Computed values

Mg₄Ag₃Bi (space group R-3m) / r2SCAN meta-GGA / reflectance at 450 nm 69 % / reflectance at 550 nm 70 % / reflectance at 633 nm 67 % / reflectance at 650 nm 66 %
AgAt (space group F-43m) / r2SCAN+rVV10 / formation energy per atom -0.09 eV/atom
Ta₄V₂C₃As₃ (space group C2/c) / r2SCAN meta-GGA / DOS at the Fermi level (SOC included) 0.45 per eV per atom
BaAuTeF (space group P4/nmm), holes / r2SCAN + spin-orbit coupling (remark: The undoped crystal's own electrons and holes change the coefficient by 10 μV/K or more up to 10¹⁸ per cm³ at 900 K, and the second set's often at heavier doping and lower temperature too. Those values hang on the gap, and on giving electrons and holes the same relaxation time. r2SCAN usually makes a gap too narrow. HSE06 gives these bands a gap of 1.33 eV) / S at carrier concentration 1e+18 cm⁻³ and T = 900 K 323 μV K⁻¹ / S at carrier concentration 1e+19 cm⁻³ and T = 900 K 450 μV K⁻¹ / S at carrier concentration 1e+20 cm⁻³ and T = 900 K 263 μV K⁻¹ / S at carrier concentration 1e+21 cm⁻³ and T = 900 K 98 μV K⁻¹